First-principles data

Formula, Theory, Closest atomic contact across the interface [Å]
"P6/mmm AlB2(0001) on P42/mnm GeO2(101), fit 3", r2SCAN+rVV10, 1.81